First-principles data

calcium gallium tin oxide (CaGa$_2$SnO$_6$) (R$\bar{3}$) | PBEsol | unit cell volume (hexagonal axes, 30 atoms) 387.8 Å³ | volume per atom 12.93 Å³
rubidium tetrachloropalladate(II) (P4/mmm) | AM05 | unit cell volume (Z = 1) 222.1 Å³ | volume per atom 31.72 Å³
niobium ruthenium germanide (NbRu$_5$Ge$_4$) (P4/mmm) | r²SCAN | unit cell volume (10 atoms) 140.1 Å³
Ti$_2$TaWCo$_8$Ni$_4$ (Fmm2) | r²SCAN (remark: doubtful) | unit cell volume (64 atoms) 737.7 Å³ | volume per atom 11.53 Å³
intermetallic Zr$_2$MgAl (Pmmm) | MS-B86bl | unit cell volume (4 atoms) 82.78 Å³ | volume per atom 20.69 Å³
yttrium scandium nitride (YSc$_4$N$_5$) (I4/m) | r²SCAN | unit cell volume (20 atoms) 242.8 Å³
BaSiP2O8 (C2/m) | PBEsol | unit cell volume (24 atoms) 298.4 Å³ | volume per atom 12.43 Å³
WO$_2$F (P4/mmm) | r²SCAN+rVV10 | unit cell volume (Z = 1) 57.24 Å³ | volume per atom 14.31 Å³
barium cadmium sulfide (BaCd$_2$S$_3$) (Cmmm) | PET-MAD-S 1.6 (machine-learned potential) | unit cell volume 333.1 Å³ | number of formula units Z 2
lead cadmium tin sulfide (Pb$_2$CdSnS$_4$) (R3m) | r²SCAN | unit cell volume (hexagonal axes, Z = 3) 587.0 Å³ | volume per atom 24.46 Å³
Cd4SSeTe2 (No. 38) | optB88-vdW | unit cell volume 508.0 Å³ | number of formula units Z 2
titanium aluminum nitride (Ti$_{36}$Al$_{20}$N$_{21}$) (P$\bar{3}$m1) | r²SCAN | unit cell volume (77 atoms) 979.4 Å³
K$_2$CdGeSe$_3$S (Cm) | HSE06 | unit cell volume (16 atoms) 442.4 Å³ | volume per atom 27.65 Å³
Ga$_4$AsN$_3$ (P$\bar{4}$3m) | PBE | unit cell volume 114.7 Å³ | number of formula units Z 1 | volume per atom 14.34 Å³
Al8As5Sb3 (Cm) | vdW-DF-cx | unit cell volume 822.3 Å³ | number of formula units Z 2 | volume per atom 25.70 Å³
NaGdTe4 (P4/nbm) | r²SCAN+rVV10 | unit cell volume (Z = 2) 368.5 Å³